Formula; Symmetry; Method; Remark; Magnetic moment [μB/formula unit]
RbHfReN4; R-3m, No. 166; r2SCAN+rVV10; -; 0.00
MnAgF6; R-3, No. 148; PBEsol; another spin order may be lower; 2.0
PaO(IO4); Pna21, No. 33; PBEsol; -; 0.00
Sc5Co3Pt6Al7; P-6, No. 174; PBE; -; 0.00
Ni2NbIn; Fm-3m, No. 225; r2SCAN; -; 0.00
Cu3InTe4; P-4m2, No. 115; r2SCAN; -; 0.00
Zr3B4N; R-3m, No. 166; r2SCAN; -; 0.00
Sm2MgSiO6; P21/c, No. 14; r2SCAN; 4f moments left out; 0.00
YCoF6; R-3; HSE06; another spin order may be lower; 4.0
MgCrO4; Cmcm; r2SCAN; -; 0.00
NbAl12; R-3, No. 148; r2SCAN; -; 0.00
UAt4; C2/m, No. 12; r2SCAN+rVV10; -; 0.00